{"compound": "Ba2Au3In4Ga", "space_group": "P-4m2", "method": "r2SCAN", "density of states within about 0.2 eV of the Fermi level [states/eV per atom]": 0.514}
{"compound": "Y3PdAg2", "space_group": "P4/mmm", "system": "at 1 GPa", "method": "r2SCAN", "density of states within about 0.2 eV of the Fermi level [states/eV per atom]": 0.668}